compound  symmetry  functional  remark  result
Y10Ge3Si3  P-62m  DFT (PBE)  -  volume of the conventional unit cell 398.9 Å³; number of atoms in the cell 16
PtTa  No. 123  TPSS  -  volume of the unit cell (Z = 1) 32.34 Å³; volume per atom 16.17 Å³
NiLa3Si3  No. 44  r2SCAN meta-GGA  -  volume of the unit cell 330.4 Å³; number of formula units Z 2
SnSi2CGe2  Imm2  MACE-MPA-0 (machine-learned potential)  doubtful: it relaxed to a cell whose proportions differ from the given one's by over 8%  unit cell volume 233.0 Å³; number of atoms in the cell 12; volume per atom 19.42 Å³